With PBEsol, we obtain for InMnF₃ (space group No. 160) (remark: another spin order may be lower) a net magnetic moment of 5.0 μB per formula unit.
Calculations on Hf2ZrAlN (space group Cmcm) with r²SCAN yield a magnetic moment of 0.00 μB/formula unit.
Calculations on LaHf₃N₄ (space group No. 166) with r²SCAN yield a magnetic moment of 0.00 μB per formula unit.
Calculations on Li₄V₃Co₃O₁₂ (space group No. 22) with PBE+U (remark: another spin order may be lower) yield a total magnetic moment of 10.01 μB/formula unit.
With r2SCAN+U, we obtain for RbBaBiF₆ (space group No. 143) a total spin moment of 0.00 μB per formula unit.
Calculations on DyRuB₂ (space group No. 62) with r²SCAN (remark: 4f moments left out) yield a total magnetic moment of 0.00 μB per formula unit.
With PBEsol, we obtain for Li₂NiPt₆Ga₃ (space group No. 139) a magnetic moment of 0.00 μB/formula unit.
With r2SCAN+U, we obtain for Ca4MnO5 (space group C2/m) a magnetic moment of 0.00 μB per formula unit.
Calculations on Mn₂Fe₃ (space group No. 15) with r²SCAN yield a total spin moment per formula unit of 15.87 μB.
With HSE06, we obtain for Hf₄Mn₂FeCo₅ (space group No. 12) (remark: another spin order may be lower) a total magnetic moment per formula unit of 12.80 μB.
With PBEsol, we obtain for L12 TiCo₃ (space group No. 221) (remark: doubtful) a magnetic moment of 2.75 μB/formula unit.
With r2SCAN+U, we obtain for Ac₂Mg₂O₅ (space group No. 46) a net magnetic moment of 0.00 μB/formula unit.
Calculations on Li₃Pt₂Bi₂ (space group No. 115) with r²SCAN yield a magnetic moment of 0.00 μB per formula unit.
Calculations on NbMoO₂ (space group No. 6) with r²SCAN (remark: the magnetic order is undecided) yield a total spin moment of 0.67 μB/formula unit.
With r²SCAN, we obtain for La₂SnO₅ (space group No. 14) a magnetic moment of 0.00 μB/formula unit.
With PBEsol, we obtain for Ca₂H₂S₃ (space group No. 164) a net moment of 0.00 μB/formula unit.
With PBEsol, we obtain for Y2FeCo3 (space group P63/mmc) (remark: the magnetic order is undecided) a magnetic moment of 4.41 μB per formula unit.
With r²SCAN, we obtain for Li₂FeCrS₄ (space group No. 10) a magnetic moment of 0.00 μB per formula unit.
Calculations on NaCa₂Pd₂ (space group No. 71) with r²SCAN yield a total spin moment of 0.00 μB per formula unit.
With r²SCAN, we obtain for CoTi6N4 (space group Cmcm) (remark: the magnetic order is undecided) a net moment of 0.54 μB/formula unit.
With PBEsol, we obtain for CrFeNi₂P₂ (space group No. 189) (remark: another spin order may be lower) a total magnetic moment of 3.31 μB per formula unit.
Calculations on YSc₂Al₉ (space group No. 123) with r²SCAN yield a net moment per formula unit of 0.00 μB.
With optPBE-vdW, we obtain for VSnTaS6 (space group P3m1) (remark: another spin order may be lower) a net moment per formula unit of 1.07 μB.
Calculations on MnCo3Ga8 (space group P4/mmm) with r²SCAN (remark: the magnetic order is undecided) yield a total magnetic moment per formula unit of 0.00 μB.